Simulation summary

Calculations on Sr2ZrTiO6 (I4/m) with GGA-PBEsol yield a unit cell volume of 255.2 Å³ and a number of formula units Z of 2.
Calculations on BaBC3N3(CN) (C2/m) with r²SCAN yield a unit cell volume of 682.4 Å³ and a number of formula units Z of 4.
Calculations on GeSiO4 (P321) with GGA-PBE yield a unit cell volume (12 atoms) of 206.6 Å³.
With vdW-DF3-opt2, we obtain for HgCl (I4/mmm) a unit cell volume of 219.1 Å³ and a number of atoms in the cell of 8.
Calculations on RbKTl2BrCl3 (Pm) with LDA yield a unit cell volume of 248.9 Å³ and a number of formula units Z of 1.
Calculations on La8InAl2 (Immm) with r²SCAN yield a unit cell volume (Z = 2) of 704.2 Å³.
Calculations on Y3Mg2Pd3 (P6_3/mcm) with r²SCAN yield a unit cell volume of 348.6 Å³ and a number of formula units Z of 2.
Calculations on BaCo2Si2 (I4/mmm) with PET-OMat-S (machine-learned potential) yield a unit cell volume of 190.2 Å³ and a number of formula units Z of 2.
With GGA-PBEsol, we obtain for ZrAsS (Immm) a unit cell volume (Z = 4) of 223.4 Å³.
With GGA-PBE, we obtain for CaHoFe4Ge4 (P4/mmm) a unit cell volume of 163.4 Å³, a number of atoms in the cell of 10 and a volume per atom of 16.34 Å³.
Calculations on trigonal Rb2GeF6 with HSE yield a unit cell volume of 148.0 Å³, a number of atoms in the cell of 9 and a volume per atom of 16.45 Å³.
With r²SCAN, we obtain for rock-salt SrO (Fm-3m) a unit cell volume (Z = 4) of 137.4 Å³.